Calculated properties

We ran r2SCAN+rVV10 on HfZrWSe6 [P312] and found that its unit cell volume (9 atoms) is 211.1 Å³. We ran GFN1-xTB (tight binding) on GaAl2P2As [Imm2] and found that its unit-cell volume (12 atoms) is 262.8 Å³. When NiSnSb [Pmn21] is calculated with r²SCAN, the volume of the conventional unit cell is 124.7 Å³ and the number of formula units Z is 2. We ran r2SCAN+rVV10 on gold(I) sulfate [I41/a] and found that its unit cell volume (28 atoms) is 404.0 Å³ and its volume per atom is 14.43 Å³. When Ta2NiO4Se2 [Pm] is calculated with r2SCAN+rVV10, the cell volume (72 atoms) is 1051 Å³. When ScBr2 [P-3m1] is calculated with r2SCAN+D4, the cell volume V is 79.77 Å³, the number of formula units Z is 1 and the volume per atom is 26.59 Å³. We ran HSEsol on Ti2WAl2 [C2/m] and found that its volume of the unit cell (10 atoms) is 156.0 Å³ and its volume per atom is 15.60 Å³. When ZnAlPO [P2] is calculated with r2SCAN+rVV10, the unit cell volume is 478.7 Å³, the number of formula units Z is 8 and the volume per atom is 14.96 Å³. When TiB2O5 [Amm2] is calculated with r2SCANh, the cell volume (16 atoms) is 168.2 Å³ and the volume per atom is 10.51 Å³. When copper(II) sulfide [R-3m] is calculated with r2SCAN+rVV10, the unit cell volume (hexagonal axes, Z = 12) is 409.0 Å³ and the volume per atom is 17.04 Å³. We ran PBEsol on SrNi2Sb2 [I4/mmm] and found that its unit cell volume is 207.2 Å³ and its number of atoms in the cell is 10. When Y4TeSe3At4 [Cm] is calculated with rev-vdW-DF2, the unit cell volume is 868.0 Å³ and the number of formula units Z is 2. We ran r²SCAN on β-Sn3N4 [P63/m] and found that its unit cell volume (14 atoms) is 233.6 Å³. When Ag2MgHgF6 [R-3] is calculated with PET-MAD-S 1.6 (machine-learned potential), the unit-cell volume (hexagonal axes) is 413.3 Å³ and the number of formula units Z is 3. We ran PBE+D3 on A15 Mo3Ga and found that its volume of the unit cell is 118.6 Å³ and its number of atoms in the cell is 8. We ran r2SCAN+rVV10 on ZnBe2S3 [Fdd2] and found that its volume of the conventional unit cell is 1524 Å³ and its number of atoms in the cell is 96.